DFT results

PET-OMat-S (machine-learned potential) gives hexagonal IrCo2Ni in P-6m2, no. 187 a cell volume (Z = 1) of 48.35 Å³.
DFT (PBEsol) predicts that Ni2ZnGe in Fm-3m has a cell volume (Z = 4) of 187.4 Å³.
PET-OMat-S (machine-learned potential) gives rhombohedral Lu3S2 in R-3m, no. 166 a cell volume (hexagonal axes, Z = 3) of 332.1 Å³.
DFT (PBEsol) predicts that orthorhombic In2AlAs3 in Imm2, no. 44 has a cell volume (Z = 2) of 315.4 Å³.
rev-vdW-DF2 gives HfCl3 in P-31m a cell volume of 186.3 Å³ and a number of atoms in the cell of 8.
SevenNet-0 (machine-learned potential) predicts that cubic LiGaGe in F-43m, no. 216 has a cell volume of 218.7 Å³ and a number of atoms in the cell of 12.
HSE06 hybrid DFT predicts that Ca2YNbO6 in P21/c has a cell volume (Z = 2) of 260.2 Å³.
MS-PBEl predicts that hexagonal TaRhPt in P63/mmc, no. 194 has a cell volume (6 atoms) of 93.42 Å³.